DFT results

Compound & Method & Rms displacement along one axis at 298 K (Mn) [Å] & Rms displacement along one axis at 298 K (Sc) [Å] & Rms displacement along one axis at 298 K (O) [Å] \\
\hline
pyrochlore Mn$_2$Sc$_2$O$_7$ & r2SCAN+U & 0.050 & 0.098 & 0.070 \\